Calculated properties

Q: What does r2SCAN meta-GGA give for MgBeSn2P4 [I-4] (at 600 K)?
A: The lattice thermal conductivity along the a axis is 9.3 W/mK, the lattice thermal conductivity along [010] is 9.3 W/mK and the lattice thermal conductivity κl in the c direction is 8.9 W/mK.

Q: What does r2SCAN meta-GGA give for cubic Au₃Y₃Sb₄ [I4̄3d] (at a temperature of 600 K)?
A: The lattice thermal conductivity κL is 0.73 W/mK, the lattice thermal conductivity κ_pure of isotopically pure material is 0.73 W/mK, the lattice thermal conductivity of a polycrystal with 100 nm grains is 0.58 W/mK, the lattice thermal diffusivity is 0.43 mm²/s, the volumetric heat capacity at constant volume is 1.69 MJ/(m³ K) and the specific-heat-weighted anharmonic phonon linewidth in percent of frequency is 3.8.